First-principles data

beta-Sn in I41/amd, +0.8% biaxial strain in the (100) plane by DFT-HSE06 => lowest optical phonon frequency at Γ (imaginary shown as negative) 47.33 1/cm
Al3Pd2Y in P6/mmm, no. 191, +1.5% (10-10) biaxial strain by DFT-r2SCAN => lowest optical phonon frequency at Γ (imaginary shown as negative) 119.9 1/cm